Within r²SCAN+U, SrMg2NiF8 (Cmmm) is found to have a unit-cell volume of 307.7 Å³, a number of formula units Z of 2 and a volume per atom of 12.82 Å³. Ca2CdSbBr3 (P4/mmm) was studied in DFT-PBEsol, where its conventional cell volume equals 214.5 Å³ and its number of formula units Z equals 1.